formula, space group, case, theory, result
Sc6WO12, No. 148, Mg incorporated on the Sc sublattice, HSE06, (+2/+1) charge transition level above the VBM 0.75 eV; (+2/+1) charge transition level below the CBM 3.91 eV; (+1/−1) charge transition level above the VBM 1.11 eV; (+1/−1) charge transition level below the CBM 3.55 eV
potassium selenate tellurate(11-1) surface, No. 15, "outermost layer KO (out of KO2), subsurface O (out of OSe), Se (out of OSe), O, H, O (out of KO2) and 2 H, from the bulk band edges", HSE06, VBM depth below vacuum 8.25 eV
ScMgCu4, No. 216, -, r2SCAN, mean Sc Bader volume 11.7 Å³; mean Mg Bader volume 6.1 Å³; mean Cu Bader volume 17.0 Å³
Ti2AuIn, P4/mmm, -, r2SCAN, theoretical band gap 0.00 eV